Simulation summary

Zn2Ga2YLa in P-3m1, #164 by DFT (PBEsol) => conventional cell volume 125.4 Å³, number of atoms in the cell 6
C14 Al2Hf in P63/mmc, #194 by DFT (PBEsol) => conventional cell volume 203.8 Å³, number of atoms in the cell 12
GaCo3Fe8 in P4/mmm, #123 by DFT (r2SCAN) => conventional cell volume (Z = 1) 140.9 Å³
MoVN2 in P-6m2, #187 by DFT (PBE) => conventional cell volume (4 atoms) 37.62 Å³, volume per atom 9.404 Å³
AlInPSb in R3m, #160 by DFT (r2SCAN) => conventional cell volume (hexagonal axes) 658.5 Å³, number of formula units Z 6, volume per atom 27.44 Å³
Heusler Co2MnGe by DFT (PBE) => conventional cell volume 188.4 Å³, number of formula units Z 4
Ag4MgLa in F-43m, #216 by DFT (r2SCAN) => conventional cell volume (Z = 4) 510.0 Å³
SnSeS in P63mc, #186 by r²SCAN+rVV10 => conventional cell volume 147.7 Å³, number of formula units Z 2
Pt4Co3Mn2Fe in Amm2, #38 by DFT (r2SCAN) => conventional cell volume 273.2 Å³, number of formula units Z 2
barium titanium trisulfide (BaTiS3) in Pm-3m, #221 by MACE-MPA-0 (machine-learned potential) => conventional cell volume 112.1 Å³, number of formula units Z 1
inverse Heusler CoFe2Si in F-43m, #216 by DFT (PBEsol) => conventional cell volume (16 atoms) 169.4 Å³
AuZnPd2Pt4Mg8 in P2/m, #10 by PET-MAD-S 1.6 (machine-learned potential) => conventional cell volume 255.3 Å³, number of formula units Z 1, volume per atom 15.96 Å³
ZnEr2BaO5 in Pnma, #62 by DFT (r2SCAN) => conventional cell volume (Z = 4) 484.2 Å³
InAu3AgLa in R3m, #160 by hybrid DFT (HSE06) => conventional cell volume (hexagonal axes, 18 atoms) 382.6 Å³, volume per atom 21.26 Å³
Sn4CuZnZrHf in Pmm2, #25 by DFT (r2SCAN) => conventional cell volume (8 atoms) 161.8 Å³, volume per atom 20.23 Å³
lead(IV) fluoride (PbF4) in I4/mmm, #139 by optB86b-vdW => conventional cell volume 150.1 Å³, number of formula units Z 2, volume per atom 15.01 Å³